Calculated properties

| compound | symmetry | measured | functional | remark | result |
|---|---|---|---|---|---|
| TbFe2B2 | I4/mmm | - | r²SCAN | - | E_hull 51 meV/atom; DOS(EF) 0.42 per eV per atom; γ_band 4.95 mJ/(mol K²); density ρ 8.03 g/cc; M_tot (excl. 4f) 0.00 μB per formula unit |
| Ir3RhCo6 | No. 156 | - | PBEsol+DMFT | - | Sommerfeld parameter γ 126.1 mJ/(mol K²) |
| RhTi3Te6 | R-3 | - | r²SCAN | - | E_hull 37 meV/atom; atomisation energy per atom 4.06 eV/atom; DOS(EF) 0.55 per eV per atom; γ_band 12.9 mJ/(mol K²); density ρ 6.87 g/cc; ΔEf with SOC -0.744 eV/atom |
| CrTiN2 | No. 166 | - | PBEsol, harmonic, at constant volume | - | constant-volume heat capacity at 298 K (PBEsol, harmonic approximation) 74.4 J/(mol K) |
| CoPt3Bi8 | No. 10 | - | r²SCAN+rVV10 | - | E_hull 50 meV/atom; atomisation energy per atom 3.80 eV/atom; DOS(EF) 0.32 per eV per atom; γ_band 8.9 mJ/(mol K²); density ρ 12.6 g/cc; ΔEf with SOC -0.089 eV/atom |
| CaNiSi | No. 129 | - | PBEsol+DMFT | - | Sommerfeld parameter γ 5.136 mJ/(mol K²) |
| CaPd5In2 | No. 71 | - | r²SCAN | - | E_hull 87 meV/atom; atomisation energy per atom 3.98 eV/atom; DOS(EF) 0.34 per eV per atom; γ_band 6.32 mJ/(mol K²); density ρ 8.77 g/cc |
| Ag2CrF5 | No. 71 | - | r²SCAN+U | - | constant-volume heat capacity (Cv, 50 K) 52.8 J/(mol K); constant-volume heat capacity (Cv, 100 K) 100.8 J/(mol K); constant-volume heat capacity (Cv, 200 K) 151.2 J/(mol K); constant-volume heat capacity (Cv, 298 K) 172.8 J/(mol K); constant-volume heat capacity (Cv, 600 K) 192.0 J/(mol K); constant-volume heat capacity (Cv, 1000 K) 196.8 J/(mol K) |
| AgCr2S4 | No. 227 | - | r²SCAN | - | phonon contribution to the entropy (T = 50 K) 17.5 J/(mol K); phonon contribution to the entropy (T = 100 K) 56.7 J/(mol K); phonon contribution to the entropy (T = 200 K) 136.5 J/(mol K); phonon contribution to the entropy (T = 298 K) 196.0 J/(mol K); phonon contribution to the entropy (T = 600 K) 311.5 J/(mol K); phonon contribution to the entropy (T = 1000 K) 399.0 J/(mol K) |
| Ta5NbS6 | No. 162 | - | PBEsol+DMFT | - | Sommerfeld parameter γ 18.42 mJ/(mol K²) |
| La3In2Ga2 | C2/m | - | r²SCAN | - | E_hull 44 meV/atom; atomisation energy per atom 3.87 eV/atom; DOS(EF) 0.64 per eV per atom; γ_band 10.57 mJ/(mol K²); density ρ 6.45 g/cc |
| MgMo2O4 | No. 227 | - | r²SCAN+U | - | phonon contribution to the entropy (T = 50 K) 6.3 J/(mol K); phonon contribution to the entropy (T = 100 K) 25.2 J/(mol K); phonon contribution to the entropy (T = 200 K) 74.2 J/(mol K); phonon contribution to the entropy (T = 298 K) 121.1 J/(mol K); phonon contribution to the entropy (T = 600 K) 225.4 J/(mol K); phonon contribution to the entropy (T = 1000 K) 310.1 J/(mol K) |
| dititanium oxide (Ti2O) | No. 63 | Ti2O (hexagonal, P-3m1): density 5 g/cm³ (X-ray density) | r²SCAN | - | E_hull 49 meV/atom; atomisation energy per atom 6.01 eV/atom; DOS(EF) 0.34 per eV per atom; γ_band 2.40 mJ/(mol K²); density ρ 5.16 g/cc |
| CoNi2Al2 | No. 139 | - | PBEsol+DMFT | - | Sommerfeld parameter γ 7.640 mJ/(mol K²) |
| Sc3Co7Al2 | No. 166 | - | r²SCAN | - | E_hull 51 meV/atom; atomisation energy per atom 4.68 eV/atom; DOS(EF) 0.71 per eV per atom; γ_band 20.0 mJ/(mol K²); density ρ 6.03 g/cc |
| TbPtGa | No. 62 | - | r²SCAN | 4f levels left out | E_hull 0.0 meV/atom; DOS(EF) 0.50 per eV per atom; γ_band 3.57 mJ/(mol K²); density ρ 12.04 g/cc; ΔEf with SOC -1.202 eV/atom |